DFT results

- CCaNi (P4$_{2}$/mmc): GGA-PBEsol cell volume V (Z = 2) 92.32 Å³
- Cu2Sn2Te3 (P21/c): GGA-PBEsol cell volume V 339.7 Å³, number of formula units Z 2, volume per atom 24.27 Å³
- Ga$_{2}$Ru (P4/mmm): HSE06 hybrid DFT cell volume V 50.02 Å³, number of atoms in the cell 3, volume per atom 16.67 Å³
- Na$_{4}$S$_{20}$W$_{5}$ (P1): r²SCAN+rVV10 cell volume V 675.7 Å³, number of formula units Z 1
- AgBi$_{2}$RbSn (P3m1): r2SCAN meta-GGA cell volume V (Z = 16) 2844 Å³, volume per atom 35.55 Å³
- Na$_{2}$O$_{12}$Se$_{4}$Zn$_{3}$ (C2/c): vdW-DF-cx cell volume V (Z = 4) 1192 Å³
- SrSbTe2 (P4/mmm): r²SCAN+rVV10 cell volume V (4 atoms) 136.4 Å³
- (XeF2)(TeF6) (R-3): r²SCAN+rVV10 cell volume V (hexagonal axes, 30 atoms) 559.5 Å³
- Mg$_{2}$SSe (P-4m2): r2SCAN meta-GGA cell volume V 97.27 Å³, number of formula units Z 1
- CuMoTi$_{2}$ (P4/mmm): r2SCAN meta-GGA cell volume V (Z = 1) 60.30 Å³
- double perovskite Ba$_{2}$NbO$_{6}$Y: GGA-PBE cell volume V (40 atoms) 615.0 Å³
- HfNiO$_{6}$Sc$_{2}$ (R3): r²SCAN+U cell volume V (hexagonal axes, Z = 3) 345.3 Å³
- GaO$_{6}$Sc$_{2}$Ti (Ibca): r²SCAN+U cell volume V (Z = 8) 895.2 Å³, volume per atom 11.19 Å³
- Cu$_{3}$Ga$_{2}$O$_{6}$Y (C2/m): GGA-PBEsol (remark: doubtful: it relaxed to a cell whose proportions differ from the given one's by over 8%) cell volume V 292.7 Å³, number of atoms in the cell 24
- Ca$_{2}$O$_{4}$Si (P2$_{1}$/m): MACE-MPA-0+D3(BJ) (machine-learned potential) cell volume V (Z = 2) 183.2 Å³, volume per atom 13.09 Å³
- Ga$_{5}$IrU (P4/mmm): HSE06 hybrid DFT cell volume V (7 atoms) 123.5 Å³, volume per atom 17.64 Å³